Computed values

Formula  Space group  Functional  Remark  Conduction-band effective mass [m_0]
In2Ga3BP6  Pmm2  HSE  -  0.38
rhombohedral NaTlAl2Cl8 (sodium thallium aluminum chloride)  R-3  r2SCAN+rVV10  -  2.10
cubic Cu6SnMoS8 (copper tin molybdenum sulfide)  F-43m  HSE  -  1.97
Al2SnTe  I-42d  mTASK  -  0.34
zinc-blende BeSe  F-43m  r²SCAN  -  0.36
tetragonal Tl2SeBr2Cl4  I4/m  r2SCAN+rVV10  -  0.51
monoclinic Y2O3  C2/m  r²SCAN  -  1.30
monoclinic In2ZrBr2I4  C2/m  HSE  -  1.14
monoclinic K2NaLiCu4Se4  C2/m  rMS-RPBEl  -  0.08
rhombohedral silver orthotellurate  R-3  HSE  doubtful: it relaxed to a cell whose proportions differ from the given one's by over 8%  0.49
trigonal BaAlIrO6 (barium aluminum iridium oxide)  P312  r²SCAN  -  3.90
monoclinic Na2Ni3F8 (sodium nickel fluoride)  C2/m  r2SCAN+U  -  18.00
triclinic C20H16Cl4Cu4As4  P-1  HLE17  doubtful  6.24